Calculated properties

TiO (P63/mmc) by r2SCAN+U → volume of the conventional unit cell 39.96 Å³, number of formula units Z 2
AgNi2Sn (No. 225) by RPBE → unit cell volume 245.5 Å³, number of formula units Z 4
Ag2IrMo2Pt3 (No. 25) by PET-OMat-S (machine-learned potential) → cell volume 125.6 Å³, number of formula units Z 1
Na6SbAsO6 (Fmm2) by DFT-r2SCAN → unit cell volume 1642 Å³, number of atoms in the cell 112
Al3As3InP (No. 38) by SevenNet-l3i5 (machine-learned potential) → conventional cell volume 388.8 Å³, number of formula units Z 2
C2GaGeTa4 (No. 187) by DFT-PBEsol → unit cell volume (8 atoms) 111.7 Å³, volume per atom 13.96 Å³
Si2TaTi (No. 123) by DFT-PBEsol → unit-cell volume 65.33 Å³, number of formula units Z 1
Au2BaLaSn2 (No. 12) by SevenNet-l3i5 (machine-learned potential) (remark: doubtful: it relaxed to a cell whose proportions differ from the given one's by over 8%) → volume of the conventional unit cell (Z = 2) 355.9 Å³
GaHf2V3 (No. 194) by DFT-r2SCAN → unit cell volume 200.9 Å³, number of atoms in the cell 12
Mg3O4Zn (No. 65) by WC → unit cell volume 152.9 Å³, number of atoms in the cell 16
CrIn2Te6 (No. 1) by r2SCAN+rVV10 → unit cell volume (72 atoms) 2360 Å³, volume per atom 32.78 Å³
Lu2Mg2O5 (No. 194) by DFT-PBEsol → unit cell volume 242.5 Å³, number of atoms in the cell 18
Au2PdSn (No. 225) by MACE-MPA-0 (machine-learned potential) → volume of the unit cell 297.5 Å³, number of atoms in the cell 16
CNNbTi (No. 119) by DFT-PBEsol → volume of the unit cell 163.8 Å³, number of atoms in the cell 16, volume per atom 10.24 Å³
AlB2 (No. 191) by r2SCAN+SOC → volume of the unit cell 25.35 Å³, number of formula units Z 1
Cu2LiY3 (No. 123) by DFT-HSE06 → cell volume V 136.4 Å³, number of formula units Z 1